Sc$_2$MnCuC [P4/mmm] by DFT (PBEsol) (remark: not the ground state; doubtful) -> magnetocrystalline anisotropy (positive for an easy axis) -0.057 meV/atom
RhNi$_4$ [I4/mmm], -2% biaxial strain in the (001) plane by DFT (PBEsol) (remark: doubtful: the k-mesh, or the interpolation on it, may be too coarse) -> magnetocrystalline anisotropy (positive for an easy axis) -0.006 meV/atom, magnetocrystalline anisotropy per volume (positive for an easy axis) -0.092 MJ/m³